crystal  space group  functional  rhenium electric field gradient (Vzz) [×10²¹ V/m²]  EFG asymmetry parameter η at the Re site  unsigned quadrupole coupling constant (QCC) of Re [MHz]  position of the highest-frequency peak in the rhenium NQR spectrum [MHz]  iron electric field gradient (Vzz) [×10²¹ V/m²]  EFG asymmetry parameter η at the Fe site
FeReP  Pnma, no. 62  r2SCAN meta-GGA  -25.6  0.52  1201  344  -1.71  0.91